First-principles data

## RbAgNdCl$_5$ (C2/c, monoclinic)
r2SCAN+rVV10 results
remark: 4f levels left out
energy above the ground-state hull: 93 meV per atom
volumetric mass density: 3.43 g/cm3

## K$_2$PtTe$_2$ (Immm, orthorhombic)
r2SCAN+rVV10 results
energy above the ground-state hull: 24 meV per atom
cohesive energy per atom: 3.50 eV/atom
volumetric mass density: 5.22 g/cm3
ΔE$_f$ with SOC: -0.884 eV/atom

## TlYSn$_2$Cl$_8$ (P$\bar{1}$, triclinic)
r2SCAN+rVV10 results
energy above the ground-state hull: 58 meV per atom
cohesive energy per atom: 3.68 eV/atom
volumetric mass density: 3.78 g/cm3
ΔE$_f$ with SOC: -1.654 eV/atom

## C$_{13}$H$_8$ClF$_2$NO (P$\bar{1}$, triclinic)
r2SCAN+rVV10 results
energy above the ground-state hull: 300 meV per atom
cohesive energy per atom: 5.24 eV/atom
volumetric mass density: 1.68 g/cm3

## TaMoS$_4$ (Cmm2, orthorhombic)
r2SCAN+rVV10 results
energy above the ground-state hull: 14 meV per atom
cohesive energy per atom: 5.53 eV/atom
volumetric mass density: 5.90 g/cm3
ΔE$_f$ with SOC: -1.084 eV/atom

## Li4CuNi3O8 (C2/m)
r2SCAN+U results
energy above the ground-state hull: 37 meV per atom
volumetric mass density: 4.81 g/cm3

## ZnNiGeO$_4$ (P4$_1$22, tetragonal)
r2SCAN+U results
energy above the ground-state hull: 0.0 meV per atom
volumetric mass density: 6.06 g/cm3

## Cs$_2$SBr$_6$ (Fm$\bar{3}$m, cubic)
r2SCAN+rVV10 results
energy above the ground-state hull: 0.0 meV per atom
cohesive energy per atom: 2.49 eV/atom
volumetric mass density: 4.36 g/cm3

## NaCe3S6 (Cmc21)
r²SCAN results
energy above the ground-state hull: 45 meV per atom
cohesive energy per atom: 5.11 eV/atom
volumetric mass density: 4.30 g/cm3

## Mg$_5$Al(OH)$_{13}$·4H$_2$O (P1, triclinic)
r2SCAN+rVV10 results
energy above the ground-state hull: 24 meV per atom
cohesive energy per atom: 4.16 eV/atom
volumetric mass density: 2.00 g/cm3

## KBSe$_3$ (Cc, monoclinic)
r2SCAN+rVV10 results
energy above the ground-state hull: 7 meV per atom
cohesive energy per atom: 3.71 eV/atom
volumetric mass density: 3.82 g/cm3

## CsKPtBi2 (Pmma)
r2SCAN+rVV10 results
energy above the ground-state hull: 7 meV per atom
cohesive energy per atom: 3.03 eV/atom
volumetric mass density: 7.06 g/cm3
ΔE$_f$ with SOC: -0.408 eV/atom

## CsKAgSb (P21/m)
r2SCAN+rVV10 results
energy above the ground-state hull: 0.0 meV per atom
cohesive energy per atom: 2.41 eV/atom
volumetric mass density: 4.53 g/cm3
ΔE$_f$ with SOC: -0.497 eV/atom

## K$_2$BaRuO$_4$ (I$\bar{4}$m2, tetragonal)
r²SCAN results
energy above the ground-state hull: 52 meV per atom
cohesive energy per atom: 4.44 eV/atom
volumetric mass density: 4.53 g/cm3

## Rb$_3$La$_2$PuS$_6$ (C2/m, monoclinic)
r2SCAN+rVV10 results
energy above the ground-state hull: 2 meV per atom
cohesive energy per atom: 4.87 eV/atom
volumetric mass density: 4.52 g/cm3
ΔE$_f$ with SOC: -2.103 eV/atom

## CaZnHf$_2$N$_4$ (Cmcm, orthorhombic)
r²SCAN results
energy above the ground-state hull: 57 meV per atom
cohesive energy per atom: 5.87 eV/atom
volumetric mass density: 8.61 g/cm3
ΔE$_f$ with SOC: -1.436 eV/atom

## Sr$_3$GaBi (C2/m, monoclinic)
r2SCAN+rVV10 results
energy above the ground-state hull: 116 meV per atom
cohesive energy per atom: 2.96 eV/atom
volumetric mass density: 4.86 g/cm3
ΔE$_f$ with SOC: -0.669 eV/atom

## NaBaFeAmO$_6$ (F$\bar{4}$3m, cubic)
r2SCAN+U results
energy above the ground-state hull: 64 meV per atom
volumetric mass density: 6.82 g/cm3
ΔE$_f$ with SOC: -2.371 eV/atom

## davidlloydite (Zn$_3$(AsO$_4$)$_2$·4H$_2$O)
r²SCAN results
energy above the ground-state hull: 0.0 meV per atom
cohesive energy per atom: 3.83 eV/atom
volumetric mass density: 3.73 g/cm3

## UK2Br6 (P-31m, No. 162)
r2SCAN+rVV10 results
energy above the ground-state hull: 49 meV per atom
cohesive energy per atom: 3.63 eV/atom
volumetric mass density: 3.80 g/cm3
ΔE$_f$ with SOC: -1.751 eV/atom

## C$_{13}$H$_{10}$N$_2$O (P2$_1$, monoclinic)
r2SCAN+rVV10 results
energy above the ground-state hull: 167 meV per atom
cohesive energy per atom: 5.33 eV/atom
volumetric mass density: 1.51 g/cm3

## RbPbIO$_6$ (P6$_3$22, hexagonal)
r²SCAN results
energy above the ground-state hull: 33 meV per atom
cohesive energy per atom: 3.28 eV/atom
volumetric mass density: 5.29 g/cm3
ΔE$_f$ with SOC: -0.812 eV/atom

## TmHfF7 (P21)
r²SCAN results
remark: 4f levels left out
energy above the ground-state hull: 12 meV per atom
volumetric mass density: 5.99 g/cm3
ΔE$_f$ with SOC: -4.265 eV/atom

## Rb$_2$CrTe$_3$O$_{12}$ (R$\bar{3}$m, rhombohedral)
r²SCAN results
energy above the ground-state hull: 0.0 meV per atom
cohesive energy per atom: 4.03 eV/atom
volumetric mass density: 5.22 g/cm3
ΔE$_f$ with SOC: -1.469 eV/atom

## BaCdGeSe$_4$ (Ama2, orthorhombic)
r2SCAN+rVV10 results
energy above the ground-state hull: 0.0 meV per atom
cohesive energy per atom: 3.73 eV/atom
volumetric mass density: 5.08 g/cm3
experiment: BaCdGeSe4 (orthorhombic): density = 5.051 g/cm³ (from X-ray cell)

## Rb$_3$GaO$_3$ (C2/m, monoclinic)
r²SCAN results
energy above the ground-state hull: 0.0 meV per atom
cohesive energy per atom: 3.66 eV/atom
volumetric mass density: 4.44 g/cm3

## KC2O2N7 (P21/c)
r²SCAN results
energy above the ground-state hull: 602 meV per atom
cohesive energy per atom: 4.58 eV/atom
volumetric mass density: 1.90 g/cm3

## CuNi(SO$_4$)$_2$ (P2$_1$/c, monoclinic)
r2SCAN+U results
energy above the ground-state hull: 0.0 meV per atom
volumetric mass density: 3.86 g/cm3

## C11H12O4 (Cc)
r2SCAN+rVV10 results
energy above the ground-state hull: 227 meV per atom
cohesive energy per atom: 4.90 eV/atom
volumetric mass density: 1.55 g/cm3

## CsWAsO6 (Ima2)
r²SCAN results
energy above the ground-state hull: 10 meV per atom
cohesive energy per atom: 5.15 eV/atom
volumetric mass density: 6.59 g/cm3
ΔE$_f$ with SOC: -1.968 eV/atom

## TiO(SO$_4$) (Pnma, orthorhombic)
r²SCAN results
energy above the ground-state hull: 6 meV per atom
cohesive energy per atom: 5.33 eV/atom
volumetric mass density: 2.76 g/cm3
experiment: TiO(SO4) (phase not stated): density = 2.96 g/cm³

## CsLi$_2$ErI$_6$ (R$\bar{3}$, rhombohedral)
r2SCAN+rVV10 results
remark: 4f levels left out
energy above the ground-state hull: 30 meV per atom
volumetric mass density: 4.10 g/cm3
ΔE$_f$ with SOC: -1.514 eV/atom